First-principles data

- RbIrF₅ (C2/c, #15): DFT (r2SCAN) calculated direct gap Eg^dir 0.89 eV
- RbSrBiCl6 (P-31c): r²SCAN+rVV10 energy above hull (E_hull) 54 meV/atom, energy of cohesion 3.49 eV/atom, density 3.18 g cm⁻³, formation enthalpy with spin-orbit coupling -1.970 eV/atom
- Ag₈ZnAl₂ (C2/m, #12): DFT (r2SCAN) shear modulus G 29.9 GPa, tensile modulus 82.2 GPa, Poisson's ratio 0.37, density 8.97 g cm⁻³, bulk modulus (K) 107 GPa, universal elastic anisotropy index 3.4
- Tl₂BaNp₃O₁₂ (C2/m, #12): r²SCAN+U energy above hull (E_hull) 102 meV/atom, density 7.51 g cm⁻³
- CuSO4 (Pnma): DFT (r2SCAN) specific heat at constant volume at 298 K 0.613 J/g·K
- CePaSi₂O₈ (I-4m2, #119): DFT (r2SCAN) atomic volume 12.9 A^3/atom
- CdGaSbSe (Pmn21): r²SCAN+rVV10 magnetic moment 0.00 μB/atom
- CdZn₃Sb₂Te₃ (P222₁, #17), (210) face: r²SCAN+rVV10 surface energy 0.38 J/m2
- Sc₆CoAs₂ (P-62m, #189): DFT (r2SCAN) wavelength of the reflectance dip 440 nm, reflectivity at the dip wavelength 36 %
- Cs₃BAsP (Cc, #9): Boltzmann equation in r²SCAN proportion of κL due to wave-like phonon tunnelling at 300 K (Boltzmann equation, r2SCAN) 30.49 %, ratio of largest to smallest principal lattice thermal conductivity at 300 K from the phonon Boltzmann equation at the r²SCAN level 1.42, 300 K lattice thermal conductivity (LTC) in the lowest-κ direction from r2SCAN Boltzmann transport calculations 0.29 W/(m K), mean ratio of phonon line width to phonon frequency at 300 K (DFT-BTE, r2SCAN) 7.93 %, isotropic average of the lattice thermal conductivity at 300 K at the r2SCAN level 0.349 W/(m K)
- CaFe2O4-type magnesium aluminium oxide, interstitial O: r²SCAN with HSE06 band edges (remark: further charges may be stable) PL FWHM (300 K, hole capture, initial charge -2) 0.95 eV
- Sr₂Zn₃(PO₄)₂(TeO₃)₂ (P2₁/c, #14): DFT (r2SCAN) slope of Eg versus pressure -2.3 meV/GPa, calculated derivative of the band gap with respect to ln V 0.16 eV, calculated aV (lowest direct gap) 0.34 eV, bulk modulus (K) 67.8 GPa
- Sr2La6Cu3IrO16 (C2/m): r²SCAN+U ⟨V_Bader⟩(Sr) 16.1 Å3, ⟨V_Bader⟩(La) 18.2 Å3, ⟨V_Bader⟩(Cu) 8.4 Å3, ⟨V_Bader⟩(Ir) 11.7 Å3, ⟨V_Bader⟩(O) 12.9 Å3
- Ba₂ScRuO₆ (Fm-3m, #225): SevenNet-0 (machine-learned potential) (remark: not the ground state) minimum optical phonon frequency ω_min at the Γ point (imaginary modes negative) 105.1 cm^-1
- CoNiGa₂ (P4/mmm, #123), m/n superlattice, m = 2, n = 2: mBEEF calculated band-gap energy 0.00 eV
- Ca₂TiO₄ (I4/mmm, #139): hybrid DFT (HSE06) calculated band-gap energy 3.45 eV
- BaAgVS₄ (P2₁/m, #11): r²SCAN + SOC (remark: The undoped crystal's own electrons and holes change the coefficient by 10 μV/K or more up to 10¹⁸ per cm³ at 900 K, and the second set's often at heavier doping and lower temperature too. Those values hang on the gap, and on giving electrons and holes the same relaxation time. r2SCAN usually makes a gap too narrow) intrinsic σ/τ at 600 K 0.00014 ×10¹⁸ per Ω m s, intrinsic σ/τ at 900 K 0.0092 ×10¹⁸ per Ω m s
- ScMnPt₆ (P4/mmm, #123): DFT (r2SCAN) ⟨V_Bader⟩(Sc) 9.0 Å3, ⟨V_Bader⟩(Mn) 9.7 Å3, ⟨V_Bader⟩(Pt) 17.4 Å3
- Sr₂CaMoO₆ (Fm-3m, #225), n-type conduction: HSE06 + SOC thermopower S with 1e+18 carriers/cm³ at 900 K -764 uV/K, thermopower S with 1e+19 carriers/cm³ at 900 K -566 uV/K, thermopower S with 1e+20 carriers/cm³ at 900 K -369 uV/K, thermopower S with 1e+21 carriers/cm³ at 900 K -179 uV/K
- MgCoF₅ (P2₁/c, #14): r²SCAN+U mean atomic spin moment of cobalt including its induced spin density 4 μ_B
- MnRuBr₆ (C2/m, #12), cell parameters taken from CuRuBr₆: DFT-LDA calculated band-gap energy 0.00 eV
- Cu7O4(TeO4)2(SO4)2 (P-1): DFT (r2SCAN) formation energy -0.83 eV/atom
- C₂₀H₁₄SSe (P-1, #2): r²SCAN+rVV10 atomic volume 10.2 A^3/atom
- La3GeS6 (Cmc21): r²SCAN+rVV10 energy above hull (E_hull) 98 meV/atom, energy of cohesion 5.45 eV/atom, density 4.29 g cm⁻³